Computed values

formula & space group & theory & remark & result \\
\hline
Fe2NiPt2 & C2/m & DFT-r2SCAN & - & unit cell volume (Z = 2) 133.4 Å³; volume per atom 13.34 Å³ \\
rhombohedral ZrTi₂NbN₄ & R3m, rhombohedral & DFT-r2SCAN & - & unit cell volume (hexagonal axes) 250.4 Å³; number of atoms in the cell 24; volume per atom 10.43 Å³ \\
hexagonal Zr₃Ir₂PdAl₃ & P6̄2m, hexagonal & DFT-PBEsol & - & unit cell volume 154.0 Å³; number of formula units Z 1 \\
cubic TbN & Fm3̄m, cubic & rVV10 & - & unit cell volume (Z = 4) 123.3 Å³ \\
orthorhombic CuSeO₄ & Cmcm, orthorhombic & DFT-r2SCAN & - & unit cell volume 289.2 Å³; number of atoms in the cell 24 \\
tetragonal CoPt₂Sn & P4/mmm, tetragonal & PET-OMat-S (machine-learned potential) & not the ground state & unit cell volume (Z = 1) 62.23 Å³; volume per atom 15.56 Å³ \\
Mg2Hg4Se4TeS & Cm & PET-OMat-S (machine-learned potential) & - & unit cell volume (Z = 2) 715.2 Å³ \\
monoclinic Sr₂FeNbO₆ & C2/m, monoclinic & DFT-PBEsol & not the ground state & unit cell volume 246.6 Å³; number of formula units Z 2; volume per atom 12.33 Å³ \\
hexagonal ScMn₆Sn₄Ge₂ & P6/mmm, hexagonal & DFT-PBE & - & unit cell volume (Z = 1) 211.1 Å³ \\
cubic RhGe₂ & Fm3̄m, cubic & PET-MAD-S 1.6 (machine-learned potential) & - & unit cell volume (Z = 4) 202.4 Å³; volume per atom 16.87 Å³ \\
LaInO3 & R-3c & DFT-PBEsol & - & unit cell volume (hexagonal axes, 30 atoms) 417.7 Å³ \\
orthorhombic YIrSe₃ & Cmcm, orthorhombic & DFT-r2SCAN & - & unit cell volume (20 atoms) 412.2 Å³ \\
monoclinic C₁₆H₈Br₂As₂O₂ & P2₁/c, monoclinic & MACE-MPA-0+D3(BJ) (machine-learned potential) & doubtful: the cells may differ in a second way, such as a distortion that only some of them made, so their differences needn't come from the stated change & unit cell volume (60 atoms) 814.7 Å³; volume per atom 13.58 Å³ \\
cubic Pb₂ZrTiO₆ & Fm3̄m, cubic & DFT-PBEsol & - & unit cell volume (40 atoms) 522.0 Å³ \\
hexagonal KAuTe & P6₃/mmc, hexagonal & DFT-r2SCAN & - & unit cell volume (Z = 2) 188.2 Å³ \\
B2NP & R3m & GFN1-xTB (tight binding) & - & unit cell volume (hexagonal axes, 12 atoms) 107.7 Å³ \\
cubic KAg₃TiSe₄ & P4̄3m, cubic & r2SCAN+rVV10 & - & unit cell volume 255.5 Å³; number of formula units Z 1 \\
tetragonal Au₃Bi & I4/mmm, tetragonal & PET-MAD-S 1.6 (machine-learned potential) & - & unit cell volume 163.3 Å³; number of formula units Z 2 \\
rhombohedral Pt₃Sn₂Pb & R32, rhombohedral & DFT-PBEsol & - & unit cell volume (hexagonal axes, 36 atoms) 743.0 Å³ \\
orthorhombic Cd₅Ga₃ & Pmmm, orthorhombic & DFT-PBEsol & - & unit cell volume (8 atoms) 160.4 Å³; volume per atom 20.05 Å³ \\
orthorhombic FeO(OH) & Pna2₁, orthorhombic & DFT-r2SCAN & - & unit cell volume (16 atoms) 130.9 Å³ \\
tetragonal ordered LuW₀.₅Mo₀.₅ & P4mm, tetragonal & WC & - & unit cell volume 83.31 Å³; number of atoms in the cell 4 \\
BaBiSbTe & R3m & r2SCAN+rVV10 & - & unit cell volume (hexagonal axes) 448.0 Å³; number of formula units Z 3 \\
hexagonal TaGe & P6₃/mmc, hexagonal & DFT-PBEsol & - & unit cell volume 86.18 Å³; number of atoms in the cell 4; volume per atom 21.54 Å³ \\